Calculations on holes in TlErS2 (space group R-3m) with HSE06 yield a Seebeck coefficient at 900 K (doping 1e+18 per cm³) of 517 μV/K, a Seebeck coefficient at 900 K (doping 1e+19 per cm³) of 321 μV/K and a Seebeck coefficient at 900 K (doping 1e+20 per cm³) of 145 μV/K.
With HSE06, we obtain for In6AlAs7 (space group I-4m2) a calculated smallest direct gap of 0.642 eV.
With PBEsol, we obtain for AlBP2 (space group P3m1) (under 5 GPa) (remark: doubtful: the gap is so narrow that the bands may be crossed or inverted) a calculated band gap of 0.12 eV.
Calculations on a sheet of MnS2O6F2 (space group P-3) (1 layer) with PBEsol+DMFT yield a largest lasting moment of a d shell in the paramagnet of 4.862 μB and a largest instantaneous moment of a d shell of 4.876 μB.
Calculations on Fe at an interstitial site (Fe_i) in La6WO12 (space group R-3) with r2SCAN, against HSE06's band edges yield a defect's donor level, below the conduction-band bottom of 1.22 eV, a defect's acceptor level, above the valence-band top of 3.35 eV and a defect's deepest level, from the nearer band edge of 2.23 eV.
Calculations on Tl3Np2VS6 (space group C2/m) with r²SCAN yield a magnetisation of 0.38 T and a spin polarisation at Fermi level of 100 %.
With r2SCAN+rVV10, we obtain for NbC2H6SeCl5 (space group Cmc21) a density of 2.48 g/cm³.
With r2SCAN+rVV10, we obtain for Ag2O(110) (Pn-3m) with an Ag2GeO3(001) (P2_12_12_1) overlayer a work of separation of 1.61 J/m², a shortest distance across of 2.18 Å and an interface dipole of 1.16 eV.
Calculations on the Li self-interstitial (Li_i) in Li5TaO5 (space group C2/m) with r2SCAN with HSE06 band edges (remark: further charges may be stable) yield a zero phonon line (hole capture at charge 0) of 4.62 eV, a relaxation energy (hole capture at charge 0) of 0.73 eV, a mean phonon energy (hole capture at charge 0) of 92 meV, a lower bound on the Huang Rhys factor (hole capture at charge 0) of 8.0, a classical barrier to nonradiative capture (hole capture at charge 0) of 5.19 eV and an emission peak if radiative (hole capture at charge 0) of 3.89 eV.
With WC, we obtain for BaAu2P2 (space group I4/mmm) a density of states within about 0.2 eV of the Fermi level of 0.214 states/eV per atom.
With MACE-MPA-0 (machine-learned potential), we obtain for ScPtPdIn (space group F-43m) a lowest optical phonon at the zone centre (negative if imaginary) of 76.71 cm⁻¹.
Calculations on V2Cu3Sb4 (space group P6_3/mmc) with r²SCAN yield a highest mode slope of 5.4 cm-1/GPa, a highest mode Gruneisen parameter of 1.71, a least Gruneisen parameter of modes from 50 cm-1 of 1.2 and a bulk modulus of 97 GPa.
Calculations on HfZr3Mn8 (space group R3m) with r²SCAN yield a states at the Fermi level of 0.71 per eV per atom.
With HSE06, we obtain for AuSnIrS3 (space group Cmcm) a calculated band gap of 0.00 eV.
With r²SCAN, we obtain for the (110) surface of ZnO2 (space group Pa-3) (ending in O over Zn2O2, from the bulk band edges) a surface electron affinity of 3.04 eV.
Calculations on tungsten sulfoselenide (WSeS) (space group P6_3mc) (carriers: holes) with PBEsol, with HSE06's band energies yield a hole mobility from full matrix elements, along the best axis of 820 cm²/(V s), a hole mobility in the basal plane of 820 cm²/(V s), a hole mobility along c, where the crystal is tetragonal, trigonal or hexagonal of 340 cm²/(V s), a weighted hole mobility, the mobility times the density-of-states mass to the power 3/2 of 310 cm²/(V s), a momentum relaxation time of holes of 230 fs and a size of the Seebeck coefficient with 10¹⁸ holes per cm³, by that model of 390 μV/K.